Computed values

Calculations on monoclinic Ba-Ni-Ga compound BaNiGa [#14] with DFT (r2SCAN) yield a resistivity–mean free path product along the worst axis of 42.0 ×10⁻¹⁶ Ω m².
With DFT (r2SCAN), we obtain for tetragonal Ni$_{2}$CoSb (nickel cobalt antimonide) [#123] a resistivity–mean free path product along the worst axis of 14.4 ×10⁻¹⁶ Ω m² and a degree of spin polarization of the current of 93 %.
With DFT (r2SCAN), we obtain for trigonal Sr-Ag-Zn compound Sr$_{2}$Ag$_{6}$Zn [#164] a resistivity–mean free path product along the worst axis of 24.9 ×10⁻¹⁶ Ω m².
With DFT (r2SCAN), we obtain for trigonal Hf$_{4}$CP$_{2}$N [#164] a resistivity–mean free path product along the worst axis of 34.2 ×10⁻¹⁶ Ω m².
With DFT (r2SCAN), we obtain for orthorhombic molybdenum borocarbide [#63] a resistivity–mean free path product along the worst axis of 23.7 ×10⁻¹⁶ Ω m².
Calculations on Ru2BrCl5 [Pmmn] with r2SCAN+rVV10 yield a resistivity–mean free path product along the worst axis of 121 ×10⁻¹⁶ Ω m² and a degree of spin polarization of the current of -13 %.
With DFT (r2SCAN), we obtain for Pd6Bi [R-3m] a resistivity–mean free path product along the worst axis of 28.5 ×10⁻¹⁶ Ω m².
With DFT (r2SCAN), we obtain for monoclinic Mg-Rh-Ga compound Mg$_{3}$Rh$_{2}$Ga$_{7}$ [#15] a resistivity–mean free path product along the worst axis of 41.0 ×10⁻¹⁶ Ω m².
With DFT (r2SCAN), we obtain for orthorhombic Ca-Mg-Rh compound CaMg$_{2}$Rh [#62] a resistivity–mean free path product along the worst axis of 20.7 ×10⁻¹⁶ Ω m².
Calculations on monoclinic La-Rh-Pd compound La$_{3}$RhPd [#14] with DFT (r2SCAN) yield a resistivity–mean free path product along the worst axis of 39.9 ×10⁻¹⁶ Ω m².
With DFT (r2SCAN), we obtain for hexagonal SrIrGe (strontium iridium germanide) [#194] a resistivity–mean free path product along the worst axis of 35.3 ×10⁻¹⁶ Ω m².
With DFT (r2SCAN), we obtain for YCu4Al8 [I4/mmm] a resistivity–mean free path product along the worst axis of 18.1 ×10⁻¹⁶ Ω m².
With DFT (r2SCAN), we obtain for Zr6MnSb2 [P-62m] a resistivity–mean free path product along the worst axis of 92.5 ×10⁻¹⁶ Ω m².
Calculations on Co2Pd [P-3m1] with DFT (r2SCAN) yield a resistivity–mean free path product along the worst axis of 12.1 ×10⁻¹⁶ Ω m² and a degree of spin polarization of the current of 39 %.
Calculations on Mn2YSe4 [#63] with DFT (r2SCAN) yield a resistivity–mean free path product along the worst axis of 59.2 ×10⁻¹⁶ Ω m² and a degree of spin polarization of the current of 100 %.
Calculations on HfMnNiAl5 [I4mm] with DFT (r2SCAN) yield a resistivity–mean free path product along the worst axis of 18.1 ×10⁻¹⁶ Ω m² and a degree of spin polarization of the current of 29 %.
Calculations on ZrPd8Ga2 [C2/m] with DFT (r2SCAN) yield a resistivity–mean free path product along the worst axis of 20.7 ×10⁻¹⁶ Ω m².
With DFT (r2SCAN), we obtain for hexagonal Zr$_{6}$NiTe$_{2}$ (zirconium nickel telluride) [#189] a resistivity–mean free path product along the worst axis of 173 ×10⁻¹⁶ Ω m².
Calculations on tetragonal La-Rh-Ag compound La$_{2}$Rh$_{2}$Ag [#127] with DFT (r2SCAN) yield a resistivity–mean free path product along the worst axis of 21.3 ×10⁻¹⁶ Ω m².
With DFT (r2SCAN), we obtain for ScPd3Ga2 [P63/mmc] a resistivity–mean free path product along the worst axis of 20.9 ×10⁻¹⁶ Ω m².
Calculations on Mn2YP2 [#139] with DFT (r2SCAN) yield a resistivity–mean free path product along the worst axis of 24.8 ×10⁻¹⁶ Ω m².
Calculations on monoclinic Pd-Cu-Sn compound PdCuSn$_{2}$ [#11] with DFT (r2SCAN) yield a resistivity–mean free path product along the worst axis of 17.1 ×10⁻¹⁶ Ω m².
With DFT (r2SCAN), we obtain for tetragonal Ta$_{2}$MnFe$_{5}$B$_{2}$ (tantalum manganese iron boride) [#127] a resistivity–mean free path product along the worst axis of 25.1 ×10⁻¹⁶ Ω m².
Calculations on Au2ZrSn [I4/mmm] with DFT (r2SCAN) yield a resistivity–mean free path product along the worst axis of 13.7 ×10⁻¹⁶ Ω m².
Calculations on tetragonal Ca$_{2}$Au$_{3}$ZnGe$_{4}$ (calcium gold zinc germanide) [#115] with DFT (r2SCAN) yield a resistivity–mean free path product along the worst axis of 23.9 ×10⁻¹⁶ Ω m².
With r2SCAN+rVV10, we obtain for orthorhombic Ac$_{3}$As$_{2}$Se [#71] a resistivity–mean free path product along the worst axis of 31.4 ×10⁻¹⁶ Ω m².
Calculations on Rh2Al9 [P21/c] with DFT (r2SCAN) yield a resistivity–mean free path product along the worst axis of 37.5 ×10⁻¹⁶ Ω m².
With DFT (r2SCAN), we obtain for orthorhombic Co-Cu-Al compound Co$_{3}$Cu$_{2}$Al$_{8}$ [#65] a resistivity–mean free path product along the worst axis of 19.1 ×10⁻¹⁶ Ω m².
With DFT (r2SCAN), we obtain for orthorhombic Sc-Hf-Zr compound ScHf$_{7}$Zr$_{2}$ [#65] a resistivity–mean free path product along the worst axis of 19.6 ×10⁻¹⁶ Ω m².
Calculations on tetragonal SmRh$_{2}$Si$_{2}$ (samarium rhodium silicide) [#139] with DFT (r2SCAN) yield a resistivity–mean free path product along the worst axis of 19.0 ×10⁻¹⁶ Ω m².
Calculations on monoclinic Cu$_{2}$SBr$_{2}$ [#12] with DFT (r2SCAN) yield a resistivity–mean free path product along the worst axis of 91.4 ×10⁻¹⁶ Ω m².
Calculations on BiCu2Te3 [Cc] with r2SCAN+rVV10 yield a resistivity–mean free path product along the worst axis of 32.1 ×10⁻¹⁶ Ω m².